Calculated properties

r2SCAN gives Ag2 N1 Pt1 Sr6 in P2<sub>1</sub>/c an EFG tensor eigenvalue V<sub>zz</sub> for Ag of 2.76 ×10²¹ V/m², a η<sub>Q</sub>(Ag) of 0.39, an EFG tensor eigenvalue V<sub>zz</sub> for N of 0.57 ×10²¹ V/m², a η<sub>Q</sub>(N) of 0.35, a N quadrupolar coupling constant C<sub>Q</sub> (absolute value) of 0.283 MHz and a highest NQR transition frequency for N of 0.237 MHz.
rVV10 predicts that an isolated sheet of Hf1 Se10 Zr4 in C2/m (number of layers: 1) has a cleavage energy E<sub>cl</sub> of 0.40 J m⁻².
r²SCAN with HSE06 band edges gives an Al<sub>Be</sub> center in Be1 Se2 Zn1 in I-42d (under the most favorable growth conditions for the defect) a defect formation energy of the +1 charge state for E<sub>F</sub> at the valence band edge of -1.53 eV, a defect formation energy of the 0 charge state for E<sub>F</sub> at the valence band edge of 1.92 eV and a defect formation energy of the -1 charge state for E<sub>F</sub> at the valence band edge of 4.66 eV.
HSE06 gives In2Ga2P3As in Cmm2 a computed minimum direct band gap of 1.479 eV.
r2SCAN predicts that CsCa(N<sub>3</sub>)<sub>3</sub>·H<sub>2</sub>O in P-1 has a B<sub>0</sub> of 17 GPa.
r2SCAN predicts that the (110) surface plane of Pt2 Sb1 Y5 in I4/mcm (Y<sub>2</sub>Sb<sub>2</sub>-terminated, with 2 Y beneath and, on the other side, terminated by 2 Y, with Pt beneath) has a mean surface energy γ of 1.22 J m⁻² and an average of the principal surface stresses (mean of both faces, tension positive) of 1.7 N/m.
r2SCAN gives P3 V5 Zr1 in P2<sub>1</sub>/m a normalized volume derivative of the magnetic moment, (V/M)(dM/dV) of 12.5 and a bulk modulus under hydrostatic loading of 175 GPa.
r2SCAN gives AlGe in Cmc21 an aluminum 3p occupation number per atom of 1.8, a mean energy of the filled aluminum 3p states measured from the Fermi level of -4.03 eV, a germanium 4s occupation number per atom of 1.3, a mean energy of the filled germanium 4s states measured from the Fermi level of -8.40 eV, a germanium 4p occupation number per atom of 2.9 and a mean energy of the filled germanium 4p states measured from the Fermi level of -2.74 eV.